compound & symmetry & theory & result \\
\hline
Cu5PdS4 & Pmmn & r2SCAN & convex hull distance ΔE$_{hull}$ 90 meV/atom; crystal binding energy relative to isolated atoms 3.74 eV/atom; total DOS at the Fermi energy 0.48 per eV per atom; bare linear specific-heat coefficient γ$_{b}$ 11.4 mJ/(mol K²); mass density 5.79 g/cm^3 \\
tetragonal HfCo$_{2}$Si$_{2}$ & I4/mmm, No. 139 & r2SCAN & vibrational contribution to the entropy at 50 K 7.5 J/(mol K); vibrational contribution to the entropy at 100 K 30.5 J/(mol K); vibrational contribution to the entropy at 200 K 79.0 J/(mol K); vibrational contribution to the entropy at 298 K 117.5 J/(mol K); vibrational contribution to the entropy at 600 K 197.0 J/(mol K); vibrational contribution to the entropy at 1000 K 259.0 J/(mol K) \\
orthorhombic Sr$_{3}$Mg$_{2}$Zn$_{9}$ & Immm, No. 71 & r2SCAN & convex hull distance ΔE$_{hull}$ 8 meV/atom; crystal binding energy relative to isolated atoms 1.80 eV/atom; total DOS at the Fermi energy 0.40 per eV per atom; bare linear specific-heat coefficient γ$_{b}$ 13.2 mJ/(mol K²); mass density 5.10 g/cm^3 \\
orthorhombic TaMoSi & Pnma, No. 62 & PBEsol+DMFT & Sommerfeld coefficient γ 5.871 mJ/(mol K²) \\
rhombohedral Ag$_{6}$NiBr$_{12}$ & R$\bar{3}$, No. 148 & r2SCAN+U+rVV10 & convex hull distance ΔE$_{hull}$ 53 meV/atom; total DOS at the Fermi energy 0.48 per eV per atom; bare linear specific-heat coefficient γ$_{b}$ 21.3 mJ/(mol K²); mass density 5.57 g/cm^3 \\
monoclinic Mg$_{3}$La$_{4}$Co$_{2}$ & P2/m, No. 10 & PBEsol+DMFT & Sommerfeld coefficient γ 23.778 mJ/(mol K²) \\
cubic Ba$_{2}$YAuO$_{6}$ & Fm$\bar{3}$m, No. 225 & r2SCAN & constant-volume heat capacity at 50 K 49 J/(mol K); constant-volume heat capacity at 100 K 110 J/(mol K); constant-volume heat capacity at 200 K 174 J/(mol K); constant-volume heat capacity at 298 K 205 J/(mol K); constant-volume heat capacity at 600 K 236 J/(mol K); constant-volume heat capacity at 1000 K 244 J/(mol K) \\
hexagonal CaLa$_{2}$Mg$_{6}$ & P6/mmm, No. 191 & r2SCAN & convex hull distance ΔE$_{hull}$ 55 meV/atom; crystal binding energy relative to isolated atoms 2.33 eV/atom; total DOS at the Fermi energy 0.73 per eV per atom; bare linear specific-heat coefficient γ$_{b}$ 15.57 mJ/(mol K²); mass density 2.98 g/cm^3 \\
cubic Tm$_{6}$Zn$_{23}$ & Fm$\bar{3}$m, No. 225 & r2SCAN & constant-volume heat capacity at 50 K 273 J/(mol K); constant-volume heat capacity at 100 K 534 J/(mol K); constant-volume heat capacity at 200 K 667 J/(mol K); constant-volume heat capacity at 298 K 696 J/(mol K); constant-volume heat capacity at 600 K 716 J/(mol K); constant-volume heat capacity at 1000 K 722 J/(mol K) \\
NaCl-type yttrium monoselenide (YSe) & - & PET-OMAD-S (machine-learned potential) & coefficient of linear expansion at 300 K averaged over the three principal axes 9.689 10⁻⁶/K; macroscopic Grüneisen parameter at 300 K 1.300; Cp (300 K) 48.26 J/(mol K); third-law entropy at 298.15 K 72.72 J/(mol K) \\
YSc2Rh & Immm & r2SCAN & convex hull distance ΔE$_{hull}$ 61 meV/atom; crystal binding energy relative to isolated atoms 4.90 eV/atom; total DOS at the Fermi energy 0.97 per eV per atom; bare linear specific-heat coefficient γ$_{b}$ 9.16 mJ/(mol K²); mass density 5.20 g/cm^3 \\
cubic V$_{6}$RuSi & Pm$\bar{3}$, No. 200 & r2SCAN & convex hull distance ΔE$_{hull}$ 33 meV/atom; crystal binding energy relative to isolated atoms 5.27 eV/atom; total DOS at the Fermi energy 0.76 per eV per atom; bare linear specific-heat coefficient γ$_{b}$ 14.32 mJ/(mol K²); mass density 6.91 g/cm^3 \\